Bi3O2Se3 (space group I4/mmm) by HSE06 => theoretical Eg (1L) 1.18 eV
BaZn (space group R-3m) by r2SCAN+rVV10 => theoretical Eg (1L) 0.00 eV
NbS2 (space group P1), layer: kind 3 of 3 by HSE06 => theoretical Eg (1L) 0.69 eV
Pt2GeO6 (space group C2/m) by r2SCAN+rVV10 => theoretical Eg (1L) 2.19 eV, theoretical lowest single-layer direct bandgap 2.50 eV, theoretical monolayer bandgap with SOC 2.20 eV
TiSe2 (space group P63mc) by r2SCAN+rVV10 => theoretical Eg (1L) 0.00 eV
NbBS (space group R-3m) by r2SCAN+rVV10 => theoretical Eg (1L) 0.00 eV
Hf3TiS8 (space group R-3m) by HSE06 => theoretical Eg (1L) 1.61 eV
PdB2S4O16 (space group P-1) by HSE06 => theoretical Eg (1L) 4.09 eV
LuSeAt (space group Pmmn) by HSE06 => theoretical Eg (1L) 2.92 eV
SbAs2 (space group C2/m) by HSE06 => theoretical Eg (1L) 1.14 eV
RhI2Cl (space group C2/m) by HSE06 => theoretical Eg (1L) 2.45 eV
Li2TeBr6 (space group P-31m) by r2SCAN+rVV10 => theoretical Eg (1L) 2.87 eV, theoretical lowest single-layer direct bandgap 2.99 eV, theoretical monolayer bandgap with SOC 2.60 eV
Ge4Se9 (space group Pca21) by HSE06 => theoretical Eg (1L) 2.74 eV